Computed values

## tetragonal LiBi (space group P4/mmm)
vdW-DF-C09 results
unit cell volume: 47.38 Å³
number of atoms in the cell: 2

## wurtzite InAs
PET-OMat-S+D3(BJ) (machine-learned potential) results
unit cell volume: 114.4 Å³
number of formula units Z: 2
volume per atom: 28.61 Å³

## Ba2In2O5 (space group I-42m)
DFT (PBEsol) results
unit cell volume (18 atoms): 308.6 Å³

## tetragonal SiSe₂ (space group I-42d)
DFT-LDA results
unit cell volume (Z = 4): 293.4 Å³

## rhombohedral RhAl₄ (space group R-3m)
MACE-MPA-0 (machine-learned potential) results
unit cell volume (hexagonal axes, Z = 3): 232.1 Å³
volume per atom: 15.48 Å³

## Mg2ZrCu (space group P4/mmm)
SevenNet-0 (machine-learned potential) results
remark: doubtful: it relaxed to a cell whose proportions differ from the given one's by over 8%
unit cell volume (Z = 1): 72.60 Å³
volume per atom: 18.15 Å³

## CsKPdCl4 (space group Imma)
DFT (PBEsol) results
unit cell volume: 907.1 Å³
number of atoms in the cell: 28

## hexagonal NiOsSi (space group P-62m)
r2SCAN meta-GGA results
unit cell volume (9 atoms): 107.4 Å³

## orthorhombic Ca₃Cu₄Zn₄ (space group Immm)
r2SCAN meta-GGA results
unit cell volume (22 atoms): 419.8 Å³

## In3B2As5 (space group R3m)
DFT (PBEsol) results
unit cell volume (hexagonal axes, 30 atoms): 662.1 Å³

## Mg5NbO6 (space group C2/m)
r2SCAN meta-GGA results
unit cell volume: 233.7 Å³
number of atoms in the cell: 24

## monoclinic NaSbS₂ (space group C2/c)
HSE06+D3 results
unit cell volume: 356.2 Å³
number of formula units Z: 4

## hexagonal Ca₆Cu₆As₃PSb₂ (space group P-6)
r2SCAN meta-GGA results
unit cell volume: 352.7 Å³
number of formula units Z: 1

## trigonal Zn₆Se₂STe₃ (space group P31m)
DFT (PBE) results
unit cell volume (12 atoms): 310.7 Å³

## tetragonal La₂Ru₂SnSi (space group P4mm)
r2SCAN meta-GGA results
unit cell volume: 140.1 Å³
number of formula units Z: 1
volume per atom: 23.36 Å³

## tetragonal La₃Cu₄P₄O₂ (space group I4/mmm)
r2SCAN+rVV10 results
unit cell volume (Z = 2): 433.4 Å³